DFT results

compound & space group & system & method & result \\
\hline
monoclinic AuSbTe & C2/c & T = 600 K & r2SCAN+rVV10 & lattice thermal conductivity 1.1 W m⁻¹ K⁻¹; κ$_{lat}$ without phonon-isotope scattering 1.1 W m⁻¹ K⁻¹; phonon thermal conductivity for a grain size of 100 nm 0.88 W m⁻¹ K⁻¹; lattice thermal diffusivity α$_{L}$ 0.75 mm²/s; isochoric heat capacity Cv 1.51 MJ/(m³ K); anharmonic linewidth/frequency (heat-capacity-weighted, %) 3.0 \\
hexagonal Y$_{3}$AlVS$_{7}$ & P6$_{3}$ & T = 600 K & r2SCAN meta-GGA & lattice thermal conductivity 1.2 W m⁻¹ K⁻¹; κ$_{lat}$ without phonon-isotope scattering 1.2 W m⁻¹ K⁻¹; phonon thermal conductivity for a grain size of 100 nm 1.0 W m⁻¹ K⁻¹; lattice thermal diffusivity α$_{L}$ 0.61 mm²/s; isochoric heat capacity Cv 1.95 MJ/(m³ K); anharmonic linewidth/frequency (heat-capacity-weighted, %) 3.4 \\
RuSi4P4 & P1 & at 300 K & r2SCAN meta-GGA & lattice thermal conductivity 41 W m⁻¹ K⁻¹; κ$_{lat}$ without phonon-isotope scattering 43 W m⁻¹ K⁻¹; phonon thermal conductivity for a grain size of 100 nm 15 W m⁻¹ K⁻¹; lattice thermal diffusivity α$_{L}$ 21 mm²/s; isochoric heat capacity Cv 1.98 MJ/(m³ K); anharmonic linewidth/frequency (heat-capacity-weighted, %) 0.27 \\
ZnBeSe2 & I-42d & at 600 K & r2SCAN meta-GGA & lattice thermal conductivity 7.9 W m⁻¹ K⁻¹; κ$_{lat}$ without phonon-isotope scattering 8.2 W m⁻¹ K⁻¹; phonon thermal conductivity for a grain size of 100 nm 4.4 W m⁻¹ K⁻¹; lattice thermal diffusivity α$_{L}$ 3.9 mm²/s; isochoric heat capacity Cv 2.02 MJ/(m³ K); anharmonic linewidth/frequency (heat-capacity-weighted, %) 1.5 \\
hafnon (HfSiO$_{4}$) & - & T = 600 K & r2SCAN meta-GGA & lattice thermal conductivity κ$_{L}$ in the a direction 9.1 W m⁻¹ K⁻¹; phonon thermal conductivity along b 9.1 W m⁻¹ K⁻¹; c-axis lattice thermal conductivity 10 W m⁻¹ K⁻¹ \\
orthorhombic NaGdGeO$_{4}$ & Pnma & T = 300 K & r2SCAN meta-GGA & lattice thermal conductivity κ$_{L}$ in the a direction 3.1 W m⁻¹ K⁻¹; phonon thermal conductivity along b 4.8 W m⁻¹ K⁻¹; c-axis lattice thermal conductivity 3.6 W m⁻¹ K⁻¹ \\
tetragonal MgNiF$_{4}$ & I4$_{1}$md & T = 600 K & r2SCAN+U & lattice thermal conductivity 6.4 W m⁻¹ K⁻¹; κ$_{lat}$ without phonon-isotope scattering 6.5 W m⁻¹ K⁻¹; phonon thermal conductivity for a grain size of 100 nm 5.5 W m⁻¹ K⁻¹; lattice thermal diffusivity α$_{L}$ 1.8 mm²/s; isochoric heat capacity Cv 3.57 MJ/(m³ K); anharmonic linewidth/frequency (heat-capacity-weighted, %) 3.2 \\
Cs3Fe2F9 & P63/mmc & at 300 K & r2SCAN+U & lattice thermal conductivity κ$_{L}$ in the a direction 0.81 W m⁻¹ K⁻¹; phonon thermal conductivity along b 0.81 W m⁻¹ K⁻¹; c-axis lattice thermal conductivity 0.98 W m⁻¹ K⁻¹ \\
BiTa7O19 & P-6c2 & at 300 K & r2SCAN meta-GGA & lattice thermal conductivity 1.6 W m⁻¹ K⁻¹; κ$_{lat}$ without phonon-isotope scattering 1.6 W m⁻¹ K⁻¹; phonon thermal conductivity for a grain size of 100 nm 1.5 W m⁻¹ K⁻¹; lattice thermal diffusivity α$_{L}$ 0.63 mm²/s; isochoric heat capacity Cv 2.51 MJ/(m³ K) \\
orthorhombic PtSiSb & Pbca & T = 300 K & r2SCAN meta-GGA & lattice thermal conductivity κ$_{L}$ in the a direction 20 W m⁻¹ K⁻¹; phonon thermal conductivity along b 15 W m⁻¹ K⁻¹; c-axis lattice thermal conductivity 12 W m⁻¹ K⁻¹ \\
monoclinic SiTe$_{2}$ & P2$_{1}$/c & T = 600 K & r2SCAN+rVV10 & lattice thermal conductivity κ$_{L}$ in the a direction 0.33 W m⁻¹ K⁻¹; phonon thermal conductivity along b 0.80 W m⁻¹ K⁻¹; c-axis lattice thermal conductivity 0.99 W m⁻¹ K⁻¹ \\
tetragonal AgZn$_{2}$AlS$_{4}$ & I$\bar{4}$2m & T = 600 K & r2SCAN meta-GGA & lattice thermal conductivity 1.8 W m⁻¹ K⁻¹; κ$_{lat}$ without phonon-isotope scattering 1.8 W m⁻¹ K⁻¹; phonon thermal conductivity for a grain size of 100 nm 1.2 W m⁻¹ K⁻¹; lattice thermal diffusivity α$_{L}$ 0.92 mm²/s; isochoric heat capacity Cv 1.97 MJ/(m³ K); anharmonic linewidth/frequency (heat-capacity-weighted, %) 4.8 \\
orthorhombic AgAlO$_{2}$ & - & T = 300 K & r2SCAN meta-GGA & lattice thermal conductivity 1.7 W m⁻¹ K⁻¹; κ$_{lat}$ without phonon-isotope scattering 1.7 W m⁻¹ K⁻¹; phonon thermal conductivity for a grain size of 100 nm 1.5 W m⁻¹ K⁻¹; lattice thermal diffusivity α$_{L}$ 0.71 mm²/s; isochoric heat capacity Cv 2.43 MJ/(m³ K); anharmonic linewidth/frequency (heat-capacity-weighted, %) 4.8 \\
monoclinic Gd$_{2}$Si$_{2}$O$_{7}$ & C2/m & T = 300 K & r2SCAN meta-GGA & lattice thermal conductivity 6.3 W m⁻¹ K⁻¹; κ$_{lat}$ without phonon-isotope scattering 6.3 W m⁻¹ K⁻¹; phonon thermal conductivity for a grain size of 100 nm 4.2 W m⁻¹ K⁻¹; lattice thermal diffusivity α$_{L}$ 2.9 mm²/s; isochoric heat capacity Cv 2.14 MJ/(m³ K); anharmonic linewidth/frequency (heat-capacity-weighted, %) 2.1 \\
Y4N2Te2S & C2/m & at 300 K & r2SCAN meta-GGA & lattice thermal conductivity 4.4 W m⁻¹ K⁻¹; κ$_{lat}$ without phonon-isotope scattering 4.4 W m⁻¹ K⁻¹; phonon thermal conductivity for a grain size of 100 nm 3.1 W m⁻¹ K⁻¹; lattice thermal diffusivity α$_{L}$ 2.9 mm²/s; isochoric heat capacity Cv 1.51 MJ/(m³ K); anharmonic linewidth/frequency (heat-capacity-weighted, %) 1.4 \\
orthorhombic Ba$_{2}$GdInSe$_{5}$ & Cmc2$_{1}$ & T = 300 K & r2SCAN+rVV10 & lattice thermal conductivity 1.7 W m⁻¹ K⁻¹; κ$_{lat}$ without phonon-isotope scattering 1.8 W m⁻¹ K⁻¹; phonon thermal conductivity for a grain size of 100 nm 1.3 W m⁻¹ K⁻¹; lattice thermal diffusivity α$_{L}$ 1.3 mm²/s; isochoric heat capacity Cv 1.34 MJ/(m³ K); anharmonic linewidth/frequency (heat-capacity-weighted, %) 1.4 \\
orthorhombic Ba$_{2}$MgSb$_{2}$ & Ibam & T = 600 K & r2SCAN+rVV10 & lattice thermal conductivity κ$_{L}$ in the a direction 0.64 W m⁻¹ K⁻¹; phonon thermal conductivity along b 0.62 W m⁻¹ K⁻¹; c-axis lattice thermal conductivity 1.0 W m⁻¹ K⁻¹ \\
trigonal LaTiSbO$_{6}$ & P312 & T = 300 K & r2SCAN meta-GGA & lattice thermal conductivity 5.0 W m⁻¹ K⁻¹; κ$_{lat}$ without phonon-isotope scattering 5.0 W m⁻¹ K⁻¹; phonon thermal conductivity for a grain size of 100 nm 3.9 W m⁻¹ K⁻¹; lattice thermal diffusivity α$_{L}$ 2.2 mm²/s; isochoric heat capacity Cv 2.30 MJ/(m³ K); anharmonic linewidth/frequency (heat-capacity-weighted, %) 2.0 \\
triclinic NiCo$_{5}$O$_{12}$ & P$\bar{1}$ & T = 300 K & r2SCAN+U+rVV10 & lattice thermal conductivity 140 W m⁻¹ K⁻¹; κ$_{lat}$ without phonon-isotope scattering 140 W m⁻¹ K⁻¹; phonon thermal conductivity for a grain size of 100 nm 61 W m⁻¹ K⁻¹; lattice thermal diffusivity α$_{L}$ 48 mm²/s; isochoric heat capacity Cv 2.82 MJ/(m³ K); anharmonic linewidth/frequency (heat-capacity-weighted, %) 0.27 \\
Y2NiMnO6 & P21/c & at 600 K & r2SCAN+U & lattice thermal conductivity 3.8 W m⁻¹ K⁻¹; κ$_{lat}$ without phonon-isotope scattering 3.8 W m⁻¹ K⁻¹; phonon thermal conductivity for a grain size of 100 nm 3.0 W m⁻¹ K⁻¹; lattice thermal diffusivity α$_{L}$ 1.1 mm²/s; isochoric heat capacity Cv 3.55 MJ/(m³ K); anharmonic linewidth/frequency (heat-capacity-weighted, %) 3.6 \\
orthorhombic Ta$_{3}$N$_{5}$ & Cmcm & T = 600 K & r2SCAN meta-GGA & lattice thermal conductivity κ$_{L}$ in the a direction 8.0 W m⁻¹ K⁻¹; phonon thermal conductivity along b 5.3 W m⁻¹ K⁻¹; c-axis lattice thermal conductivity 6.6 W m⁻¹ K⁻¹ \\
CaY2S4 & Fd-3m & at 300 K & r2SCAN+rVV10 & lattice thermal conductivity 5.4 W m⁻¹ K⁻¹; κ$_{lat}$ without phonon-isotope scattering 5.4 W m⁻¹ K⁻¹; phonon thermal conductivity for a grain size of 100 nm 3.2 W m⁻¹ K⁻¹; lattice thermal diffusivity α$_{L}$ 3.8 mm²/s; isochoric heat capacity Cv 1.42 MJ/(m³ K); anharmonic linewidth/frequency (heat-capacity-weighted, %) 1.3 \\
orthorhombic Tl$_{2}$Au$_{4}$S$_{3}$ & Pmmn & T = 300 K & r2SCAN meta-GGA & lattice thermal conductivity 0.48 W m⁻¹ K⁻¹; κ$_{lat}$ without phonon-isotope scattering 0.48 W m⁻¹ K⁻¹; phonon thermal conductivity for a grain size of 100 nm 0.43 W m⁻¹ K⁻¹; lattice thermal diffusivity α$_{L}$ 0.30 mm²/s; isochoric heat capacity Cv 1.59 MJ/(m³ K); anharmonic linewidth/frequency (heat-capacity-weighted, %) 6.0 \\
orthorhombic SrZrSe$_{3}$ & Pnma & T = 300 K & r2SCAN+rVV10 & lattice thermal conductivity 1.7 W m⁻¹ K⁻¹; κ$_{lat}$ without phonon-isotope scattering 1.8 W m⁻¹ K⁻¹; phonon thermal conductivity for a grain size of 100 nm 1.4 W m⁻¹ K⁻¹; lattice thermal diffusivity α$_{L}$ 1.1 mm²/s; isochoric heat capacity Cv 1.55 MJ/(m³ K); anharmonic linewidth/frequency (heat-capacity-weighted, %) 2.2 \\
monoclinic CsBiO$_{2}$ & C2/c & T = 300 K & r2SCAN meta-GGA & lattice thermal conductivity κ$_{L}$ in the a direction 1.3 W m⁻¹ K⁻¹; phonon thermal conductivity along b 0.58 W m⁻¹ K⁻¹; c-axis lattice thermal conductivity 2.3 W m⁻¹ K⁻¹ \\
BaCu2O4 & I41/a & at 300 K & r2SCAN meta-GGA & lattice thermal conductivity 7.6 W m⁻¹ K⁻¹; κ$_{lat}$ without phonon-isotope scattering 7.7 W m⁻¹ K⁻¹; phonon thermal conductivity for a grain size of 100 nm 4.9 W m⁻¹ K⁻¹; lattice thermal diffusivity α$_{L}$ 3.1 mm²/s; isochoric heat capacity Cv 2.44 MJ/(m³ K); anharmonic linewidth/frequency (heat-capacity-weighted, %) 1.7 \\
diopside (CaMgSi2O6) & C2/c & at 600 K & r2SCAN meta-GGA & lattice thermal conductivity 4.2 W m⁻¹ K⁻¹; κ$_{lat}$ without phonon-isotope scattering 4.2 W m⁻¹ K⁻¹; phonon thermal conductivity for a grain size of 100 nm 3.7 W m⁻¹ K⁻¹; lattice thermal diffusivity α$_{L}$ 1.3 mm²/s; isochoric heat capacity Cv 3.30 MJ/(m³ K); anharmonic linewidth/frequency (heat-capacity-weighted, %) 2.7 \\
monoclinic MgCoO$_{2}$ & P2$_{1}$/m & T = 300 K & r2SCAN+U & lattice thermal conductivity κ$_{L}$ in the a direction 13 W m⁻¹ K⁻¹; phonon thermal conductivity along b 18 W m⁻¹ K⁻¹; c-axis lattice thermal conductivity 13 W m⁻¹ K⁻¹ \\
GePN3 & P21 & at 300 K & r2SCAN meta-GGA & lattice thermal conductivity 56 W m⁻¹ K⁻¹; κ$_{lat}$ without phonon-isotope scattering 59 W m⁻¹ K⁻¹; phonon thermal conductivity for a grain size of 100 nm 17 W m⁻¹ K⁻¹; lattice thermal diffusivity α$_{L}$ 27 mm²/s; isochoric heat capacity Cv 2.05 MJ/(m³ K); anharmonic linewidth/frequency (heat-capacity-weighted, %) 0.52 \\
rhombohedral CdPtF$_{6}$ & R$\bar{3}$ & T = 300 K & r2SCAN meta-GGA & lattice thermal conductivity κ$_{L}$ in the a direction 2.5 W m⁻¹ K⁻¹; phonon thermal conductivity along b 2.5 W m⁻¹ K⁻¹; c-axis lattice thermal conductivity 3.7 W m⁻¹ K⁻¹ \\